Simulation summary

| Crystal | Space group | Case | Functional | Remark | Result | observed |
|---|---|---|---|---|---|---|
| orthorhombic barium gadolinium copper telluride (BaGdCuTe₃) | Cmcm | (001) surface | r2SCAN | - | surface energy 0.5 J/m² | - |
| cubic rubidium lithium plutonium fluoride (Rb₂LiPuF₆) | Fm-3m | - | r2SCAN+U | - | nearest neighbours (Li–F) 2.07 Å; nearest neighbours (Pu–F) 2.28 Å; nearest neighbours (Rb–F) 3.08 Å | - |
| tetragonal Ba₂Cr₃As₂O₂ | I4/mmm | Ba and Cr on each other's sites, charge: 0 | r2SCAN | ends as another defect, in which an exchanged atom lies far from the site that it was given | energy to exchange two nearby atoms 3.75 eV | - |
| rhombohedral AgBS₂ | R3c | electrons | HSE06 with spin–orbit coupling | - | Seebeck coefficient at 600 K (doping 1e+18 per cm³) -734 μV/K; Seebeck coefficient at 600 K (doping 1e+19 per cm³) -536 μV/K; Seebeck coefficient at 600 K (doping 1e+20 per cm³) -338 μV/K; Seebeck coefficient at 600 K (doping 1e+21 per cm³) -143 μV/K | - |
| tetragonal Ta-Mo-Ga compound Ta₂MoGa | P4/mmm | - | PBEsol | - | elastic constant C13 155.3 GPa; elastic constant C33 321.1 GPa; elastic constant C44 106.7 GPa; Poisson's ratio (Hill average) 0.314; longitudinal speed of sound in a polycrystal 4.939 km/s; transverse speed of sound in a polycrystal 2.572 km/s | - |
| tetragonal FeAl₂O₄ (iron(II) aluminate) | I4₁/amd | - | r2SCAN+U | - | rms displacement along one axis at 298 K (Fe) 0.074 Å; rms displacement along one axis at 298 K (Al) 0.061 Å; rms displacement along one axis at 298 K (O) 0.065 Å | - |
| monoclinic Ge₂SiS₄ | P2₁/c | interstitial S, in the growth that favours it most | r2SCAN+rVV10 with HSE06 band edges | further charges may be stable | formation energy with Fermi level at valence band top (charge +2) 0.56 eV; formation energy with Fermi level at valence band top (charge +1) 0.94 eV; formation energy with Fermi level at valence band top (charge 0) 1.16 eV; formation energy with Fermi level at valence band top (charge -2) 5.08 eV | - |
| triclinic molybdenum sulfide (Mo₃S₄) | P-1 | - | r2SCAN | may be too low, without LO-TO splitting | highest phonon frequency 428 cm-1 | - |
| monoclinic cesium barium tin selenide (Cs₂BaSn₂Se₄) | C2/m | - | HSE06 | - | calculated least direct gap 1.31 eV; calculated band gap with spin-orbit coupling 1.18 eV; calculated least direct gap with spin-orbit coupling 1.28 eV | - |
| La4MgTi3O12 | P-1 | - | r2SCAN+U | - | bulk modulus 161 GPa | - |
| trigonal CV₂ | P-3m1 | - | HSE06 | doubtful: the average over energy may be far from the value at the Fermi level itself, and can even change the other way | density of states within about 0.4 eV of the Fermi level 0.350 states/eV per atom | - |
| tetragonal Cs₂HfCl₄Br₂ | I4/mmm | - | PBEsol | without LO-TO splitting | highest zone-center phonon frequency 305 cm⁻¹ | - |
| La2FeTe | R-3m | on the lattice of La2GaTe | WC | - | calculated band gap 0.0 eV | - |
| marcasite-type iron diselenide | Pnnm | at 4 GPa | PBEsol | - | elastic Debye temperature 499.7 K | FeSe2 (Pnnm) at ambient pressure: Debye temperature 366 K (calorimetric) |
| NaLiGd2F8 | Cmcm | - | r2SCAN | - | mean spins with what they induce (Gd) 7 μB | - |
| La3CuSnSe7 | P63 | at 600 K | r2SCAN+rVV10 | - | frequency below which heat is carried (50%) 29 cm-1; frequency below which heat is carried (90%) 72 cm-1 | - |
| tetragonal K-Mn-Bi compound KMnBi | P4/nmm | - | r2SCAN+rVV10 and HSE06 | - | highest polar longitudinal frequency 184 cm-1 | - |
| orthorhombic vanadium molybdenum silicide (V₅Mo₅Si₆) | Amm2 | - | r2SCAN | - | plasma frequency 1.74 eV; rms Fermi velocity 1.41 ×10⁵ m/s; resistivity times mean free path 27.6 ×10⁻¹⁶ Ω m²; lowest plasma frequency 1.48 eV; highest plasma frequency 2.08 eV; resistivity times mean free path along best axis 20.3 ×10⁻¹⁶ Ω m² | - |
| TiPo | P63/mmc | (10-10) surface, ending in Po over 2 Ti | r2SCAN | - | moment within spheres of topmost atoms (Ti) 1.45 μB | - |
| CsCdTlCl6 | P312 | -0.75% biaxial strain in the (0001) plane | PBEsol | - | lowest optical phonon at the zone centre (negative if imaginary) 42.17 cm⁻¹; mean electronic relative permittivity 2.988; long-wavelength refractive index (mean over directions) 1.728 | - |
| Mn3Si2Se6 | P-31c | - | HSE06 | - | calculated band gap 2.2 eV | - |
| K2ZnSnBr6 | R3 | - | r2SCAN+rVV10 | - | electron mass (in the ab plane) 0.73 m_e; electron mass (along c) 0.60 m_e | - |
| sulvanite Cu₃NbTe₄ | P-43m | - | GW (G₀W₀@r2SCAN) | - | calculated band gap 1.5 eV | - |
| orthorhombic W-Mn-Ir compound W₅MnIr₆ | Immm | - | r2SCAN | - | nearest neighbours (W–Ir) 2.71 Å; nearest neighbours (W–W) 2.73 Å; nearest neighbours (Mn–Ir) 2.74 Å | - |